First-principles data

Q: What does r²SCAN give for MnPt2Cu6 in C2/m?
A: The total DOS at the Fermi energy calculated with SOC is 0.33 per eV per atom and the cohesion energy calculated with SO coupling is 4.29 eV/atom.